K2GeO3 (space group Cmc2_1) by r²SCAN+rVV10 => net moment m per formula unit 0.00 Bohr magnetons
Co3La2I (space group P-3m1) by DFT-r2SCAN (remark: the magnetic order is undecided) => total spin moment 0.00 μB per formula unit
rocksalt EuS (space group Fm-3m) by DFT-PBEsol => total magnetic moment per formula unit 6.91 μB
Fe13O15 (space group P-1) by r²SCAN+U => total magnetization 0.00 μB per formula unit
AgSbTe (space group C2/m) by rev-vdW-DF2 => total magnetic moment 0.00 μB per formula unit
CaNiSiN (space group P4/nmm) by DFT-r2SCAN => total magnetic moment per formula unit 0.00 μB
Ta4FeS8 (space group F-43m) by DFT-r2SCAN (remark: another spin order may be lower) => net moment m per formula unit 4.18 Bohr magnetons
Mn5As4 (space group P-43m) by DFT-r2SCAN => total magnetic moment 13.00 μB per formula unit
Mg2MnWN4 (space group P21) by DFT-r2SCAN => magnetic moment 0.00 μB per formula unit
Ru2Mn2Cu3CaO12 (space group C2/m) by r²SCAN+U => total magnetic moment 5.0 μB/formula unit
La8Pd4O21 (space group P63cm) by DFT-r2SCAN => total magnetic moment 2.00 μB per formula unit
ZrGeH (space group Cmcm) by DFT-r2SCAN => total magnetic moment 0.00 μB per formula unit
TiOSe (space group P2_13) by r²SCAN+U => magnetic moment 0.00 μB/formula unit
L21 AlTaCo2 by DFT-PBEsol => total spin moment per formula unit 2.0 μB
Al23GdGeSi5O48 (space group Pm) by DFT-r2SCAN (remark: the magnetic order is undecided) => magnetic moment 7.00 μB/formula unit
LaNa3As2 (space group P-3m1) by DFT-r2SCAN => magnetic moment per formula unit 0.00 μB